r2SCAN+rVV10 gives double hexagonal close-packed Fe (remark: doubtful) a unit cell volume (4 atoms) of 39.43 Å³.